crystal	symmetry	system	method	lowest zone-centre optic mode frequency (negative when imaginary) [cm⁻¹]
Cd4MgZnSe5Te	Cm	-1% biaxial strain in the (001) plane	PET-OMat-S (machine-learned potential)	34.65